Computed values

## TaNiTe5 (Cmcm), electrons
HSE06 + SOC results
thermoelectric power (TEP) at 600 K with doping of 1e+18 per cubic centimetre: -2 μV/K
thermoelectric power (TEP) at 600 K with doping of 1e+19 per cubic centimetre: -2 μV/K
thermoelectric power (TEP) at 600 K with doping of 1e+20 per cubic centimetre: -2 μV/K
thermoelectric power (TEP) at 600 K with doping of 1e+21 per cubic centimetre: -3 μV/K

## Li6Si2O7 (P-421m), holes
HSE06 + SOC results
remark: The holes are so heavy that they may hop rather than move in bands, which the calculation assumes
thermoelectric power (TEP) at 600 K with doping of 1e+18 per cubic centimetre: 848 μV/K
thermoelectric power (TEP) at 600 K with doping of 1e+19 per cubic centimetre: 650 μV/K
thermoelectric power (TEP) at 600 K with doping of 1e+20 per cubic centimetre: 452 μV/K
thermoelectric power (TEP) at 600 K with doping of 1e+21 per cubic centimetre: 254 μV/K

## Ag2CdO4Si (I-4), n-type carriers
HSE06 + SOC results
thermoelectric power (TEP) at 600 K with doping of 1e+18 per cubic centimetre: -449 μV/K
thermoelectric power (TEP) at 600 K with doping of 1e+19 per cubic centimetre: -255 μV/K
thermoelectric power (TEP) at 600 K with doping of 1e+20 per cubic centimetre: -95 μV/K

## As4Ga2MgSn (I-42m), hole-type charge carriers
HSE06 + SOC results
thermoelectric power (TEP) at 600 K with doping of 1e+18 per cubic centimetre: 568 μV/K
thermoelectric power (TEP) at 600 K with doping of 1e+19 per cubic centimetre: 372 μV/K
thermoelectric power (TEP) at 600 K with doping of 1e+20 per cubic centimetre: 194 μV/K
thermoelectric power (TEP) at 600 K with doping of 1e+21 per cubic centimetre: 81 μV/K

## Mg2Nb2O7 (P-1), hole-type charge carriers
HSE06 + SOC results
thermoelectric power (TEP) at 600 K with doping of 1e+18 per cubic centimetre: 770 μV/K
thermoelectric power (TEP) at 600 K with doping of 1e+19 per cubic centimetre: 572 μV/K
thermoelectric power (TEP) at 600 K with doping of 1e+20 per cubic centimetre: 374 μV/K
thermoelectric power (TEP) at 600 K with doping of 1e+21 per cubic centimetre: 185 μV/K

## Ca2MgN4W (Pmn2_1), n-type carriers
HSE06 + SOC results
thermoelectric power (TEP) at 600 K with doping of 1e+18 per cubic centimetre: -683 μV/K
thermoelectric power (TEP) at 600 K with doping of 1e+19 per cubic centimetre: -485 μV/K
thermoelectric power (TEP) at 600 K with doping of 1e+20 per cubic centimetre: -288 μV/K
thermoelectric power (TEP) at 600 K with doping of 1e+21 per cubic centimetre: -107 μV/K

## AsTeTi (Immm), n-type carriers
r2SCAN + SOC results
remark: The undoped crystal's own electrons and holes change the coefficient by 10 μV/K or more up to 10²⁰ per cm³ at 300 K, up to 10²¹ at 600 K and up to 10²¹ at 900 K, and the second set's often at heavier doping and lower temperature too. Those values, of which some even have their sign reversed, hang on the overlap, and on giving electrons and holes the same relaxation time. r2SCAN can close a real gap. HSE06 gives these bands no gap
thermoelectric power (TEP) at 600 K with doping of 1e+18 per cubic centimetre: -6 μV/K
thermoelectric power (TEP) at 600 K with doping of 1e+19 per cubic centimetre: -7 μV/K
thermoelectric power (TEP) at 600 K with doping of 1e+20 per cubic centimetre: -15 μV/K
thermoelectric power (TEP) at 600 K with doping of 1e+21 per cubic centimetre: -64 μV/K

## wadsleyite (Mg2O4Si), n-type carriers
r2SCAN + SOC results
thermoelectric power (TEP) at 600 K with doping of 1e+18 per cubic centimetre: -468 μV/K
thermoelectric power (TEP) at 600 K with doping of 1e+19 per cubic centimetre: -273 μV/K
thermoelectric power (TEP) at 600 K with doping of 1e+20 per cubic centimetre: -106 μV/K